Computed values

According to dielectric-dependent PBE0, the GaN/Sc0.6Si0.4O1.03N0.44 interface (remark: a learned potential made the glass) has a calculated E_g of the dielectric of 5.289 eV.
According to dielectric-dependent PBE0, amorphous Y0.9Ta0.1O1.6 on GaN (remark: a learned potential made the glass) has a calculated E_g of the dielectric of 5.732 eV.
According to dielectric-dependent PBE0, the GaN/Si0.6Hf0.4O2 interface (remark: a learned potential made the glass) has a calculated E_g of the dielectric of 7.980 eV.
According to dielectric-dependent PBE0, the MoSe2 monolayer/Sn0.8Zr0.2O2 interface (remark: a learned potential made the glass; this method failed its lab check) has a calculated E_g of the dielectric of 3.490 eV.
According to dielectric-dependent PBE0, the SiGe/ZrO1.22N0.52 interface (remark: a learned potential made the glass; this method failed its lab check) has a calculated E_g of the dielectric of 3.942 eV.
According to dielectric-dependent PBE0, the GaAs/Sc0.6Sn0.4O1.7 interface (remark: a learned potential made the glass; this method failed its lab check) has a calculated E_g of the dielectric of 4.645 eV.
According to dielectric-dependent PBE0, the GaN/Ga0.8Ta0.2O1.7 interface (remark: a learned potential made the glass) has a calculated E_g of the dielectric of 5.478 eV.
According to dielectric-dependent PBE0, amorphous Be2La2O5 on Si3Ge (remark: a learned potential made the glass; this method failed its lab check) has a calculated E_g of the dielectric of 5.900 eV.
According to dielectric-dependent PBE0, amorphous Hf0.7Lu0.3O1.85 on monolayer MoSe2 (remark: a learned potential made the glass; this method failed its lab check) has a calculated E_g of the dielectric of 6.101 eV.
According to dielectric-dependent PBE0, the 4H-SiC/HfSiO4 interface (remark: a learned potential made the glass) has a calculated E_g of the dielectric of 7.56 eV.
At the dielectric-dependent PBE0 level, the GaN/P0.7Al0.3O2.2 interface (remark: a learned potential made the glass) shows a calculated E_g of the dielectric of 9.144 eV.
At the dielectric-dependent PBE0 level, the WS2 monolayer/TaO1.52N0.65 interface (remark: a learned potential made the glass; this method failed its lab check) shows a calculated E_g of the dielectric of 3.812 eV.
According to dielectric-dependent PBE0, amorphous Si0.6Al0.4O1.8 on 4H-SiC (remark: a learned potential made the glass) has a calculated E_g of the dielectric of 8.708 eV.
According to dielectric-dependent PBE0, amorphous Al0.7Ta0.3O1.8 on Si3Ge (remark: a learned potential made the glass; this method failed its lab check) has a calculated E_g of the dielectric of 6.644 eV.